{"compound": "non-crystalline Ta0.59La0.41O2.09", "method": "r2SCAN+rVV10", "remark": "a learned potential made the glass", "mean Born effective charge of lanthanum [e]": 4.38, "mean Born effective charge of oxygen [e]": -2.46, "mean Born effective charge of tantalum [e]": 5.69}
{"compound": "non-crystalline Hf0.8La0.2O1.9", "method": "r2SCAN+rVV10", "remark": "a learned potential made the glass", "mean Born effective charge of hafnium [e]": 4.92, "mean Born effective charge of lanthanum [e]": 4.28, "mean Born effective charge of oxygen [e]": -2.52}
{"compound": "non-crystalline Hf0.77Nb0.23O2.12", "method": "r2SCAN+rVV10", "remark": "a learned potential made the glass", "mean Born effective charge of hafnium [e]": 5.14, "mean Born effective charge of niobium [e]": 5.72, "mean Born effective charge of oxygen [e]": -2.48}
{"compound": "non-crystalline Zn0.74In0.13W0.13O1.325", "method": "r2SCAN+rVV10", "remark": "a learned potential made the glass", "mean Born effective charge of indium [e]": 3.28, "mean Born effective charge of oxygen [e]": -2.05, "mean Born effective charge of tungsten [e]": 5.38, "mean Born effective charge of zinc [e]": 2.16}
{"compound": "non-crystalline Ge0.14Si0.23Se0.63", "method": "r2SCAN+rVV10", "remark": "a learned potential made the glass", "mean Born effective charge of germanium [e]": 1.98, "mean Born effective charge of selenium [e]": -1.26, "mean Born effective charge of silicon [e]": 2.25}
{"compound": "non-crystalline Sn0.65Ga0.29In0.06O1.82", "method": "r2SCAN+rVV10", "remark": "a learned potential made the glass", "mean Born effective charge of gallium [e]": 3.11, "mean Born effective charge of indium [e]": 3.43, "mean Born effective charge of oxygen [e]": -2.07, "mean Born effective charge of tin [e]": 4.12}